Pm-3m Sr3BiN(110) on P-4m2 InGaSb2(100) [zincblende (110)] by r2SCAN+rVV10 with HSE06 band edges → conduction offset (film less substrate) 0.475 eV
monoclinic As2Te3(001)/rhombohedral GeSb2Te4(0001) by r2SCAN+rVV10 with HSE06 band edges → conduction offset (film less substrate) 0.364 eV
trigonal CaMg2N2(0001)/orthorhombic SnS(100) by r2SCAN+rVV10 with HSE06 band edges → conduction offset (film less substrate) 1.89 eV
F-43m CdSe(110) on F-43m AlSb(110) by r2SCAN+rVV10 with HSE06 band edges (remark: this method missed its lab check) → conduction offset (film less substrate) -1.28 eV